DFT results

BiSeO (I4/mmm)
functional: BEEF-vdW
cell volume per atom: 21.6 Å³ per atom

K2PuBr6 (C2/m)
functional: r2SCAN+U
cell volume per atom: 36.0 Å³ per atom